{"formula": "Zr4BN3", "sg": "Pm-3m, No. 221", "case": "at 8 GPa", "xc": "AM05", "volume [Å³/atom]": 11.9}